Calculated properties

crystal  symmetry  functional  result
ZrI  P4/nmm  rev-vdW-DF2  unit cell volume (Z = 2) 109.0 Å³; volume per atom 27.24 Å³
GaAl$_{2}$BP$_{4}$  P3m1  PET-MAD-S 1.6 (machine-learned potential)  unit cell volume (8 atoms) 146.0 Å³; volume per atom 18.25 Å³
cubic Sr$_{2}$NiWO$_{6}$  -  SevenNet-l3i5 (machine-learned potential)  unit cell volume (40 atoms) 514.3 Å³
LiAlSn$_{3}$O$_{8}$  P6$_{3}$mc  HSE06  unit cell volume (Z = 2) 294.3 Å³
Al$_{4}$Sb$_{3}$P  Imma  HSE06  unit cell volume (32 atoms) 903.9 Å³; volume per atom 28.25 Å³
LaSn$_{2}$Sb  P4/mmm  r2SCAN  unit cell volume 111.9 Å³; number of atoms in the cell 4
ε-InSe  P-6m2  CHGNet 0.3.0+D3(BJ) (machine-learned potential)  unit cell volume 232.9 Å³; number of formula units Z 4
Zr$_{3}$BN$_{5}$  P-6  r2SCAN  unit cell volume 347.2 Å³; number of formula units Z 3; volume per atom 12.86 Å³
Pd$_{2}$NiTe$_{6}$  P-31m  PET-OMat-S (machine-learned potential)  unit cell volume (Z = 1) 221.4 Å³; volume per atom 24.61 Å³
Hf3MoN2  Amm2  SevenNet-0 (machine-learned potential)  unit cell volume 176.4 Å³; number of formula units Z 2; volume per atom 14.70 Å³
Sn3N4  I-43d  PBEsol+D3  unit cell volume 400.9 Å³; number of atoms in the cell 28; volume per atom 14.32 Å³
KH$_{3}$Se$_{2}$O$_{6}$  Pbcn  revPBE+D3  unit cell volume 647.5 Å³; number of formula units Z 4